DFT results

Task: estimate the r2SCAN result for RhSnBr5 [P2_1, no. 4].
Answer: bulk modulus B0 7 GPa

Q: What does r2SCAN give for Cs3Ta5O14 [P31m, no. 157]?
A: The Vzz(Cs) is 7.88 ×10²¹ V/m², the asymmetry parameter of the electric field gradient at Cs is 0.70, the Cs quadrupolar coupling magnitude is 0.654 MHz and the highest Cs NQR frequency is 0.133 MHz.

Task: estimate the r2SCAN result for Co2Ni6Cu3 [R-3m, no. 166].
Answer: average Bader volume of Co 10.4 Å3, average Bader volume of Ni 10.9 Å3 and average Bader volume of Cu 10.7 Å3

Task: estimate the r2SCAN result for Ba2Cu2CrF12 [P-1, no. 2].
Answer: P(EF) -100 %

Q: What does r2SCAN+rVV10 give for Nb2S9 [P-1, no. 2] (temperature: 300 K)?
A: The ω at 50% κph accumulation is 38 cm^-1 and the ω at 90% κph accumulation is 105 cm^-1.

Q: What does r2SCAN+rVV10 give for AuPaI6 [P-1, no. 2]?
A: The Vzz(Pa) is 22.9 ×10²¹ V/m² and the asymmetry parameter of the electric field gradient at Pa is 0.30.

Task: estimate the r2SCAN result for ZrRuRhPt [Pmmm, no. 47].
Answer: Vzz(Zr) -0.80 ×10²¹ V/m², asymmetry parameter of the electric field gradient at Zr 0.96, Zr quadrupolar coupling magnitude 3.43 MHz and highest Zr NQR frequency 0.913 MHz

Q: What does r2SCAN+rVV10 give for SrSnGeBr6 [P42nm]?
A: The Sn 5s electron count per atom (filled states) is 1.9, the Sn 5s-band center vs. VBM (occupied states) is -5.29 eV, the Sn 5p electron count per atom (filled states) is 1.4, the Ge 4s electron count per atom (filled states) is 2.0, the Ge 4s-band center vs. VBM (occupied states) is -6.68 eV and the Ge 4p electron count per atom (filled states) is 1.6.

Task: estimate the r2SCAN + spin-orbit coupling result for C2PCl9 [R-3m, no. 166].
Answer: VB spin splitting 0.00 meV, spin-splitting parameter α of the valence band 0.00 eV Å, SOC-induced conduction-band spin splitting 0.00 meV and linear spin-splitting coefficient of the conduction band 0.00 eV Å

Q: What does r2SCAN+U give for Li2TlCrF8 [Cmmm]?
A: The electron density-of-states effective mass is 0.54 mₑ, the effective conduction band density of states (300 K) is 1e+19 cm^-3, the energy separation to the next conduction band of the same spin is 2.76 eV, the energy separation to the opposite-spin conduction band minimum is 0.16 eV, the effective hole mass is 22 mₑ and the DOS effective mass m*_DOS (holes) is 11 mₑ.

Q: What does r2SCAN give for K8O4Br [C2/m, no. 12]?
A: The Curie temperature (Tc) is 26 K, the mean-field estimate of the ordering temperature is 57 K, the Weiss temperature is 55 K and the magnon bandwidth is 206 meV.

Task: estimate the r2SCAN + spin-orbit coupling result for SrMnO2Br [Cmcm, no. 63].
Answer: Mn orbital moment for magnetization along the b axis -0.017 μ_B

Task: estimate the r2SCAN result for ScAg2Sn [Cmcm, no. 63].
Answer: volume per atom 20.5 Å^3/atom

Task: estimate the r2SCAN+rVV10 result for ordered Nd2Te0.5Se2.5 [I-4, no. 82].
Answer: shear elastic modulus 34 GPa and elastic modulus (E) 87 GPa

Q: What does r2SCAN give for BaTm2O4 [Pnma, no. 62]?
A: The Ba 5p electron count per atom (filled states) is 5.9, the Ba 5p-band center vs. VBM (occupied states) is -10.60 eV, the Tm 5d electron count per atom (filled states) is 1.3, the Tm 5d-band center vs. VBM (occupied states) is -2.00 eV, the O 2p electron count per atom (filled states) is 5.1 and the O 2p-band center vs. VBM (occupied states) is -1.38 eV.

Task: estimate the r2SCAN result for Mn5Rh3 [Cmmm].
Answer: volume per atom 14.0 Å^3/atom

Task: estimate the HSE06 result for chromium(III) vanadate [Pmn2_1, no. 31].
Answer: calculated min. direct gap 1.93 eV

Q: What does HSE06 + spin-orbit coupling give for conduction electrons in BaAgTeF [P4/nmm, no. 129]?
A: The S (600 K, doping 1e+18 cm⁻³) is -435 uV/K, the S (600 K, doping 1e+19 cm⁻³) is -244 uV/K and the S (600 K, doping 1e+20 cm⁻³) is -104 uV/K.

Q: What does r2SCAN give for ZnCr4Se8 [F-43m, no. 216]?
A: The elastic stiffness C11 is 87.3 GPa, the elastic stiffness C12 is 42.2 GPa and the elastic stiffness C44 is 33.4 GPa.

Task: estimate the r2SCAN+U result for Na2AgCr2O8 [C2/m, no. 12].
Answer: calculated min. direct gap 0.73 eV

Q: What does r2SCAN+rVV10 give for Sr2PaO4 [Pbam, no. 55]?
A: The elongation of the Wulff shape is 1.13, the Wulff shape flatness is 1.096, the percentage area of the main crystallographic form in the equilibrium habit is 47 %, the weighted surface energy of the Wulff shape is 0.88 J/m2, the energy of formation for a particle 5 nanometres in size is -3.318 eV/atom and the sphericity of the equilibrium crystal shape is 0.93.

Task: estimate the r2SCAN result for Hf4SiC2Sb [P-6m2, no. 187].
Answer: hafnium 5d density of states at the Fermi energy per eV per hafnium atom 0.53, silicon 3p density of states at the Fermi energy per eV per silicon atom 0.31, carbon 2p density of states at the Fermi energy per eV per carbon atom 0.086, antimony 5s density of states at the Fermi energy per eV per antimony atom 0.030 and antimony 5p density of states at the Fermi energy per eV per antimony atom 0.61

Q: What does r2SCAN+rVV10 with HSE06 band edges give for As_Se in barium hexaselenodiphosphate(IV) [P2_1/c, no. 14] (atomic position 4e: 0.33, 0.52, 0.26)?
A: The E_ZPL (electron capture, initial charge 0) is 1.75 eV, the Franck–Condon relaxation energy on electron trapping by the 0 charge state is 0.40 eV, the mean phonon energy Eph for capture of an electron by the 0 charge state is 30 meV, the lower-bound Huang-Rhys factor for capture of an electron by the defect with charge 0 is 13.4, the classical electron capture barrier for charge state 0 is 1.12 eV and the luminescence peak if a centre of charge 0 captures an electron radiatively is 1.35 eV.

Task: estimate the r2SCAN + spin-orbit coupling result for holes in the valence band of HgInAsSe [R3m, no. 160] (remark: The undoped crystal's own electrons and holes change the coefficient by 10 μV/K or more up to 10¹⁹ per cm³ at 300 K, up to 10¹⁹ at 600 K and up to 10²⁰ at 900 K, and the second set's often at heavier doping and lower temperature too. Those values, of which some even have their sign reversed, hang on the gap, and on giving electrons and holes the same relaxation time. r2SCAN can close a real gap).
Answer: S (300 K, doping 1e+18 cm⁻³) -18 uV/K, S (300 K, doping 1e+19 cm⁻³) 172 uV/K, S (300 K, doping 1e+20 cm⁻³) 102 uV/K and S (300 K, doping 1e+21 cm⁻³) 42 uV/K